DFT results

r2SCAN+rVV10 gives trigonal V2MoSe4Te2 (space group #156) a unit cell volume (Z = 1) of 206.6 Å³.

vdW-DF-cx predicts that rocksalt ScN (space group #225) has a unit cell volume (Z = 4) of 89.60 Å³.

r2SCAN meta-GGA gives monoclinic Ta2Nb2C3 (space group #12) a unit cell volume (Z = 2) of 174.4 Å³.

MACE-MPA-0 (machine-learned potential) gives monoclinic FeCoPt2B4 (space group #6) (remark: doubtful: it relaxed to a cell whose proportions differ from the given one's by over 8%) a unit cell volume of 78.27 Å³ and a number of formula units Z of 1.

DFT (PBEsol) gives monoclinic Mg2Cd3Hg3O8 (space group #6) a unit cell volume of 244.4 Å³ and a number of formula units Z of 1.

r2SCAN0 gives orthorhombic BeSiO3 (space group #20) a unit cell volume (Z = 4) of 183.2 Å³ and a volume per atom of 9.160 Å³.

r2SCAN meta-GGA predicts that Heusler Rh2MnSn has a unit cell volume (Z = 4) of 244.5 Å³ and a volume per atom of 15.28 Å³.

r2SCAN+U gives orthorhombic BeFeAlO4 (space group #74) a unit cell volume of 245.8 Å³ and a number of formula units Z of 4.

r2SCAN meta-GGA predicts that tetragonal LuNi4Al8 (space group #139) has a unit cell volume of 362.7 Å³ and a number of atoms in the cell of 26.

r2SCAN meta-GGA predicts that Ta3ReNi2Si3 (space group Amm2) has a unit cell volume (Z = 2) of 250.7 Å³.

r2SCAN meta-GGA predicts that trigonal PaSc2C2 (space group #164) has a unit cell volume of 88.00 Å³, a number of atoms in the cell of 5 and a volume per atom of 17.60 Å³.

r2SCAN+U gives hexagonal AgCuFe2O4 (space group #187) a unit cell volume of 95.60 Å³, a number of atoms in the cell of 8 and a volume per atom of 11.95 Å³.